Simulation summary

| crystal | space group | theory | result |
|---|---|---|---|
| triclinic ZrS2I2 | P-1 | SevenNet-0+D3(BJ) (machine-learned potential) | volume of the unit cell 288.5 Å³; number of atoms in the cell 10 |
| cubic zinc tantalum oxide (ZnTaO3) | Pm-3m | SevenNet-0 (machine-learned potential) | volume of the unit cell (Z = 1) 63.91 Å³; volume per atom 12.78 Å³ |
| tetragonal Na6Zn3Si3Se8S4 | I-42m | r2SCAN+rVV10 | unit cell volume (48 atoms) 1020 Å³ |
| tetragonal ZrAlZn intermetallic | I4mm | PBEsol | volume of the unit cell 102.2 Å³; number of atoms in the cell 6; volume per atom 17.04 Å³ |